First-principles data

ZrSnSe4 (P2/m, monoclinic) by PBE+D3(BJ) -> volume of the conventional unit cell 150.2 Å³, number of formula units Z 1
ScPtBi (F-43m) by LDA -> volume of the conventional unit cell (12 atoms) 260.0 Å³
ordered Al0.5Ga0.5As (P4/mmm, tetragonal) by PBE -> volume of the conventional unit cell (4 atoms) 76.70 Å³, volume per atom 19.17 Å³
AgBTe2 (I-42d, tetragonal) by HSE06+D3 -> volume of the conventional unit cell 367.5 Å³, number of formula units Z 4
CaZnSi (Cmcm, orthorhombic) by PBEsol -> volume of the conventional unit cell 244.4 Å³, number of formula units Z 4
MgLiBi (F-43m, cubic) by PBEsol -> volume of the conventional unit cell (Z = 4) 271.4 Å³, volume per atom 22.62 Å³
SiC (carborundum) (Cm, monoclinic) by MEAM (force field) (remark: doubtful: it relaxed to a cell whose proportions differ from the given one's by over 8%) -> volume of the conventional unit cell 106.4 Å³, number of formula units Z 6
Fe3Co4PdB8 (P1, triclinic) by PET-OMat-S (machine-learned potential) -> volume of the conventional unit cell 130.5 Å³, number of atoms in the cell 16, volume per atom 8.155 Å³